| Crystal | Space group | Method | Heat capacity at constant volume (50 K) [J/(mol K)] | Heat capacity at constant volume (100 K) [J/(mol K)] | Heat capacity at constant volume (200 K) [J/(mol K)] | Heat capacity at constant volume (298 K) [J/(mol K)] | Heat capacity at constant volume (600 K) [J/(mol K)] | Heat capacity at constant volume (1000 K) [J/(mol K)] |
|---|---|---|---|---|---|---|---|---|
| CuFe5O8 | F-43m | r2SCAN+U | 32 | 101 | 216 | 274 | 328 | 342 |
| europium fluorochloride (EuClF) | P4/nmm, no. 129 | r2SCAN meta-GGA | 21.9 | 46.5 | 64.8 | 69.9 | 73.5 | 74.4 |